Al5P2AsSb2 in P1; hybrid DFT (HSE06); conventional cell volume: 482.9 Å³; number of formula units Z: 2
V₃GaC₂ in P6₃/mmc; PET-OMat-S (machine-learned potential); conventional cell volume (12 atoms): 132.9 Å³
HfZrCo₂Pd₂Zn₂ in P-4m2; SevenNet-l3i5 (machine-learned potential); volume of the unit cell: 122.3 Å³; number of formula units Z: 1; volume per atom: 15.28 Å³
Ba8Cu3Au3Zn2 in P1; DFT (r2SCAN); volume of the unit cell: 545.2 Å³; number of formula units Z: 1
B₂NP in I-42d; DFT (PBEsol); conventional cell volume (16 atoms): 136.0 Å³; volume per atom: 8.499 Å³
InGa2AlAs4 in I-42m; hybrid DFT (HSE06); cell volume: 387.5 Å³; number of formula units Z: 2
RuCu₂Al₃ in P4/mmm; DFT (r2SCAN); volume of the conventional unit cell (6 atoms): 78.52 Å³; volume per atom: 13.09 Å³
V₂WB₆ in P6/mmm; MACE-MPA-0 (machine-learned potential); volume of the conventional unit cell (Z = 1): 73.06 Å³
WO₃ in P6₃; DFT (r2SCAN); cell volume: 358.6 Å³; number of formula units Z: 6
CoRh2CuAl8 in Cmmm; CHGNet 0.3.0 (machine-learned potential); cell volume V (Z = 2): 385.3 Å³
PbBeMnO4 in Pnma; r²SCAN+U; volume of the unit cell: 329.8 Å³; number of formula units Z: 4
Zn₂AsBr in R3m; DFT (LDA); unit-cell volume (hexagonal axes, Z = 3): 283.4 Å³
NbAg in P4/nmm; hybrid DFT (HSE06); conventional cell volume: 70.69 Å³; number of formula units Z: 2
MgRh₄ZnGa₂ in P4/mmm; PET-OMAD-S (machine-learned potential); volume of the conventional unit cell: 107.9 Å³; number of formula units Z: 1; volume per atom: 13.48 Å³
KAuC₂ in P4₂/mmc; PET-OMat-S (machine-learned potential); unit cell volume: 211.3 Å³; number of atoms in the cell: 8
HfO₂ in Pca2₁; DFT (PBEsol); unit-cell volume: 130.6 Å³; number of atoms in the cell: 12
In2CS in P-4m2; PBE0+SOC; cell volume (Z = 1): 82.26 Å³; volume per atom: 20.57 Å³
K4HfCS6 in Imm2; DFT (PBEsol); unit cell volume: 674.6 Å³; number of formula units Z: 2
Ga2B2P3Sb in P3m1; DFT (PBEsol); cell volume (Z = 1): 136.2 Å³
ordered ZnSe₀.₅S₀.₅ in P-4m2; DFT (r2SCAN); volume of the conventional unit cell (4 atoms): 84.43 Å³
SrPtF₆ in R-3; r²SCAN0; conventional cell volume (hexagonal axes, 24 atoms): 385.2 Å³
NdGa₂Sb in P4/mmm; DFT (PBEsol); unit cell volume: 86.45 Å³; number of atoms in the cell: 4; volume per atom: 21.61 Å³
Cs₃PoBr in P3m1; r²SCAN+rVV10; unit-cell volume: 267.2 Å³; number of formula units Z: 1; volume per atom: 53.45 Å³
PdAgN2 in P63/mmc; hybrid DFT (HSE06); unit cell volume (8 atoms): 99.48 Å³
Co2RuSi2 in R3m; PET-OMat-S (machine-learned potential); conventional cell volume (hexagonal axes, Z = 3): 176.5 Å³
Rb₂PtC₂ in P-3m1; DFT (r2SCAN); unit cell volume: 131.6 Å³; number of atoms in the cell: 5; volume per atom: 26.32 Å³
ScMg₂Al in P4mm; DFT (r2SCAN); cell volume: 83.52 Å³; number of formula units Z: 1
NiTaNb₂W₄ in C2/m; DFT (r2SCAN); unit cell volume: 257.2 Å³; number of atoms in the cell: 16
Hf2InN in P63/mmc; DFT (r2SCAN); volume of the unit cell: 133.9 Å³; number of atoms in the cell: 8; volume per atom: 16.74 Å³
TiCoCu in Imma; DFT (r2SCAN); cell volume (12 atoms): 149.9 Å³
Si3Ge3N8 in R-3m; DFT (PBEsol); cell volume (hexagonal axes): 382.8 Å³; number of formula units Z: 3
In₄P₃Sb in R3m; PET-OMAD-S (machine-learned potential); volume of the unit cell (hexagonal axes): 659.1 Å³; number of formula units Z: 3; volume per atom: 27.46 Å³